Simulation summary

Crystal, Symmetry, Functional, RPA cohesive energy [eV atom⁻¹]
Ca3AsN, "Pm-3m, #221", the RPA on formation and cohesion (on r²SCAN's orbitals), 3.63